CoCdGe2O6 (C2/c) by r2SCAN+U -> highest spin moment in any atom-centred sphere 2.63 μB
RhFeLaGe2 (I-4m2) by r2SCAN -> highest spin moment in any atom-centred sphere 2.90 μB
Pt2Pd3Mn (Cmmm) by r2SCAN -> highest spin moment in any atom-centred sphere 4.13 μB
Fe2Cs6O5 (C2/m) by r2SCAN+U+rVV10 -> highest spin moment in any atom-centred sphere 3.20 μB
NiFeCaGe2 (I-4m2) by r2SCAN -> highest spin moment in any atom-centred sphere 2.65 μB
ordered Hf0.2Ti0.8In (P4/mmm) by r2SCAN -> highest spin moment in any atom-centred sphere 0.88 μB
Ta4FeNiO12 (Cmmm) by r2SCAN+U -> highest spin moment in any atom-centred sphere 3.47 μB
MnSrF5 (C2/c) by r2SCAN+U -> highest spin moment in any atom-centred sphere 3.26 μB, avg. spin splitting (VBM − 1 eV to VBM) 0.022 eV, mean spin-splitting energy over the first 1 eV of the unoccupied bands 0.029 eV, energy by which the best altermagnetic configuration is favored over the best non-altermagnetic one 0.0 meV per magnetic atom
CaCrP2O7 (P-1) by r2SCAN+U -> highest spin moment in any atom-centred sphere 3.10 μB
ScNiCsF6 (Imma) by r2SCAN+U -> highest spin moment in any atom-centred sphere 1.75 μB, energy by which the best altermagnetic configuration is favored over the best non-altermagnetic one -0.2 meV per magnetic atom
CdCuF4 (I4/mcm) by r2SCAN+U -> highest spin moment in any atom-centred sphere 0.79 μB, energy by which the best altermagnetic configuration is favored over the best non-altermagnetic one -1.1 meV per magnetic atom
IrAlLaO6 (P-31c) by r2SCAN -> highest spin moment in any atom-centred sphere 1.13 μB